Simulation summary

| Formula | Space group | System | Theory | Remark | Result |
|---|---|---|---|---|---|
| Ca2ScHfSb4 | P2/m | - | r2SCAN+rVV10 | - | lightness in the CIE L*a*b* color space 67; a* value 6; yellowness (b*) 10; C* value in CIELAB color space 11 |
| intermetallic Pd₃CuZn₂ | Cmmm | - | r²SCAN | - | lightness in the CIE L*a*b* color space 80; a* value 2; yellowness (b*) 4; C* value in CIELAB color space 5 |
| orthorhombic lanthanum gallate | Pnma | mobile electrons | r2SCAN + SOC | - | S (600 K, doping 1e+18 cm⁻³) -488 uV/K; S (600 K, doping 1e+19 cm⁻³) -293 uV/K; S (600 K, doping 1e+20 cm⁻³) -120 uV/K |
| Y₆Al₂ON | Fm3̄m | - | r²SCAN | - | ⟨V_Bader⟩(Y) 17.7 Å3; ⟨V_Bader⟩(Al) 39.6 Å3; ⟨V_Bader⟩(O) 13.0 Å3; ⟨V_Bader⟩(N) 15.0 Å3 |
| Cu2Cd0.25Mn0.75SnS4 | I-42m | random alloy | r²SCAN | - | energy of mixing 0.9 meV/atom; interaction parameter of mixing Ω_mix 0.040 eV per shared site; ρ 4.48 g/cc; excess volume over the linear Vegard interpolation between end members -0.1 % |
| Mn5Si3-type Zr5Si3 | P63/mcm | Cd substituting for Zr (15-fold site), 1 in 20 | optB88-vdW | doubtful: it includes the strain energy of another functional's geometry | ΔE_sub 1.85 eV |
| monoclinic LaTaO4 | P21/c | at 300 K | r²SCAN | - | force from third-order IFCs as % of that from second-order IFCs at classical thermal displacements 14; percentage share of four-phonon interactions in the scattering of heat-conducting phonons 9; percentage of lattice thermal conductivity from wave-like tunnelling 20 |
| θ-alumina | - | interstitial palladium diffusion, q = +2 | HSE06 | - | E_mig along [0 1 0] 1.13 eV |
| Rh2InSn | P4/mmm | - | r²SCAN | - | cell volume per atom 16.7 Å^3/atom |
| monoclinic ZrO2 | P21/c | Mg on Zr's site next to interstitial H | HSE06 | - | E_b for E_F at midgap (isolated defects minus complex) 0.95 eV; E_b for E_F at the CBM (isolated defects minus complex) -0.18 eV; E_b for neutral pair from neutral constituents (isolated defects minus complex) 3.96 eV |
| Hf4GaP | P4/mcc | - | r²SCAN | - | free-carrier plasma energy without interband screening 3.36 eV; lowest of the three principal unscreened plasma energies 2.51 eV; energy of the lowest-lying plasmon 18.67 eV; percentage of solar radiation absorbed by an opaque slab 45 %; T_lum (film thickness 10 nm) 25 %; width of the energy range where the principal components of Re ε differ in sign 0.00 eV |
| AgPdV2S4 | P-3m1 | - | r²SCAN | - | magnetization M 0.00 Bohr magnetons per atom |
| Mg₂LaYNi₄Ga₄ | C2/m | - | PET-OMat-S (machine-learned potential) | - | formation energy from the elements -0.48 eV per atom |
| ZrAl3-type Pd₃In | - | (1 0 1) facet, top layer a half layer of Pd, then Pd, Pd and In | r²SCAN | - | surface relaxation Δz of the outer Pd atoms (relative to the slab center, outward positive) -0.26 Å |
| PuTc₂Ge₂C | P4/mmm | - | r²SCAN | - | Fermi-level DOS including spin-orbit effects 0.85 per eV per atom |
| Ta6As5P | P-62m | - | SCAN | - | cell volume per atom 16.8 Å^3/atom |
| crystalline NbZrN₂ on a-HfSiO₄, with 4.5 interfacial O atoms per nm² | - | - | r2SCAN with HSE06 band edges | a learned potential made the glass; doubtful | p-SBH 3.883 eV |
| Li3PrP2 | P-3m1 | - | r²SCAN | - | Pr 5d electron count per atom (filled states) 2.0; P 3p electron count per atom (filled states) 4.4; centre of gravity of the occupied P 3p states with respect to the top of the valence band -2.07 eV |
| Al₃InS₆ (aluminum indium sulfide) | Cm | - | r2SCAN+D4 | - | lowest zone-center optical phonon frequency (negative if imaginary) 57.27 1/cm; ⟨ε_∞⟩ 4.175; directionally averaged long-wavelength refractive index 2.043 |
| CaRh₂GaGe (calcium rhodium gallium germanide) | I4mm | (1 0 0) facet, 6.2 Å thick | r2SCAN+SOC | - | N(E) within ~0.2 eV of E_F 0.622 states/eV per atom |
| AgCo₅S₈ (silver cobalt sulfide) | F4̄3m | - | r²SCAN | - | d_NN(Co–S) 2.22 Å; d_NN(Ag–S) 2.38 Å |
| Y₃Bi₅O₁₂ (yttrium bismuth oxide) | I4̄3m | - | r²SCAN | - | average on-site force constant of Y 194 N/m; average on-site force constant of Bi 281 N/m; average on-site force constant of O 166 N/m |
| Co₂Ta₉S₆ (cobalt tantalum sulfide) | P6̄2m | - | r²SCAN | - | Fermi-level DOS including spin-orbit effects 0.38 per eV per atom; cohesive energy per atom with spin-orbit coupling (SOC) 6.39 eV per atom |
| Rb₂NaTiCl₆ (rubidium sodium titanium chloride) | Immm | - | r2SCAN+U+rVV10 | - | Weiss temperature θ_W -0.50 K |